## Ru<sub>2</sub>LaC<sub>2</sub> (space group I4/mmm, no. 139), spin-orbit: if heavy
phonons alone in r²SCAN, at 300 K results
phonon-limited electrical resistivity at 300 K: 40.64 micro-ohm cm
electron MFP at 300 K (r²SCAN, incl. SOC correction if any): 4.0 nm